Simulation summary

Crystal & Symmetry & System & Method & Remark & Result \\
\hline
ordered Cd0.125Hg0.125Zn0.75Te0.375Se0.625 & Cm & - & HSE06 & doubtful: it includes the strain energy of another functional's geometry & energy of mixing from CdHgZn6Te8 and CdHgZn6Se8 in the Cm structure 24.66 meV/atom \\
SrAgSbS3 & P2_1/m & - & r2SCAN & - & energy above hull 99 meV/atom; cohesive energy 3.59 eV/atom; density 4.72 g/cm³; formation energy with spin-orbit coupling -0.907 eV/atom \\
amorphous La/Sr-doped Al2O3 (12 cation % La and 10 cation % Sr) & - & - & r²SCAN+rVV10 & a learned potential made the glass & Cahill-Pohl minimum thermal conductivity at 300 K 1.2 W/(m K); Cahill-Pohl minimum thermal conductivity at high temperature 1.4 W/(m K); longitudinal speed of sound 6.43 km/s; transverse speed of sound 3.45 km/s \\
V4MnFe3 & P4/mmm & - & r2SCAN & - & interband ε2 (3 eV) 24; interband ε2 (5 eV) 9.9 \\
ScSbO4 & P21/c & - & HSE12 & - & calculated smallest direct gap 4.529 eV \\
Sc7Al3 & Cmmm & (010) surface & r2SCAN & - & work function 3.28 eV \\
Zn5Al & Cmmm & - & r2SCAN & - & wavelength (dip in reflectance) 510 nm; reflectance (dip in reflectance) 73 % \\
Na2CuP & Cmcm & - & an optimally tuned hybrid (PBE-based) & - & tuned share of exact exchange at short range 25.4 %; spread of the Wannier function that it's tuned on 3.16 Å² \\
ScPt2Cu & I4/mmm & - & r2SCAN & - & colour CIELAB (L*) 80; colour CIELAB (a*) 2; colour CIELAB (b*) 2; colour CIELAB (C*) 3 \\
SrAs & P-62m & electrons & r²SCAN+SOC & The undoped crystal's own electrons and holes change the coefficient by 10 μV/K or more up to 10¹⁹ per cm³ at 600 K and up to 10¹⁹ at 900 K, and the second set's often at heavier doping and lower temperature too. Those values hang on the gap, and on giving electrons and holes the same relaxation time. r2SCAN usually makes a gap too narrow. HSE06 gives these bands a gap of 0.55 eV & Seebeck coefficient at 300 K (doping 1e+18 per cm³) -398 μV/K; Seebeck coefficient at 300 K (doping 1e+19 per cm³) -213 μV/K; Seebeck coefficient at 300 K (doping 1e+20 per cm³) -82 μV/K; Seebeck coefficient at 300 K (doping 1e+21 per cm³) -36 μV/K \\
Pd8Ag & I4/mmm & - & SevenNet-l3i5 (machine-learned potential) & - & formation energy -0.01 eV per atom \\
TlFeSe2 & C2/m & - & r²SCAN+rVV10 & - & gap slope with pressure -82.8 meV/GPa; calculated gap slope with log volume 2.06 eV; calculated least direct gap slope with log volume 1.12 eV; log moment slope with log volume 0.27; hydrostatic bulk modulus 24.8 GPa \\
Zn7Al3 & C2/m & - & r2SCAN & - & elastic constant (C46) -0.5 GPa \\
CdSnCl6 & R-3 & neutral tin interstitial, simulation box of 32 atoms & HSE06 & - & calculated widest gap near the Fermi level 1.782 eV; calculated gap between filled and empty levels 1.782 eV \\
Ag3RuCl6 & R-3 & - & r²SCAN+rVV10 & - & magnetic moment 0.00 μB per atom \\
chalcopyrite silver aluminium selenide & I-42d & under biaxial strain of -0.5% in the (001) plane & r2SCAN & - & energy relative to the unstrained cell 0.214 meV/atom; mean in-plane stress, positive in tension -0.275 GPa \\